Calculated properties

Formula & Space group & System & Method & Electronic heat capacity coefficient γ [mJ/(mol K²)] & measured \\
\hline
orthorhombic CuFeCoGe$_{2}$ & Pmma & - & PBEsol+DMFT & 12.005 & - \\
TiCoSi & P4/nmm & at 15 GPa & PBEsol+DMFT & 7.092 & - \\
triclinic Cu$_{3}$AgPb$_{2}$S$_{4}$Se$_{2}$ & P1 & - & PBEsol+DMFT & 20.95 & - \\
orthorhombic NbMnCoPt & Pmmm & - & PBEsol+DMFT & 42.76 & - \\
RhCoNi2Ag2 & Cm & - & PBEsol+DMFT & 107.88 & - \\
Ni5AsTe2 & I4/mmm & - & PBEsol+DMFT & 16.272 & - \\
cubic Mo$_{3}$Rh & Pm$\bar{3}$n & - & PBEsol+DMFT & 15.012 & - \\
tetragonal Ta$_{7}$Mo & I4/mmm & - & PBEsol+DMFT & 21.896 & - \\
trigonal W$_{2}$Co$_{8}$NiGa & P3m1 & - & PBEsol+DMFT & 77.30 & - \\
iron monoarsenide (FeAs) & - & (001) slab, approximately 9 Å thick, with P on the outermost As sites & PBEsol+DMFT & 18.198 & - \\
YFe2Ge2 & I4/mmm & - & PBEsol+DMFT & 20.460 & Sommerfeld coefficient = 100 mJ/(mol K²) (ThCr2Si2 type, heat capacity) \\
tetragonal HfTiZrPd & P4mm & - & PBEsol+DMFT & 8.876 & - \\
triclinic VMoS$_{3}$Se & P1 & - & PBEsol+DMFT & 9.078 & - \\
cubic LuRuZn$_{4}$ & F$\bar{4}$3m & - & PBEsol+DMFT & 12.594 & - \\
monoclinic Ru$_{5}$NiSi$_{6}$ & C2/m & +1% strain applied along the [010] axis & PBEsol+DMFT & 17.21 & - \\
tetragonal TiCuSb(001) & I4/mmm & 6.7 Å thick & PBEsol+DMFT & 8.727 & - \\